Computed values

tetragonal BaCe₂PdS₅ (I4/mcm) by HSE06 => computed least direct gap 0.48 eV, computed band gap with spin-orbit coupling 0.37 eV, computed least direct gap with spin-orbit coupling 0.42 eV
CsFeZrSe3 (P21/m) by HSE06 => computed least direct gap 0.96 eV
La2CuS4 (P21/c) by HSE06 => computed least direct gap 2.51 eV, computed band gap with spin-orbit coupling 2.49 eV
monoclinic C₈H₃BrO₄Zn (P2₁/c) by HSE06 => computed least direct gap 4.26 eV, computed band gap with spin-orbit coupling 4.20 eV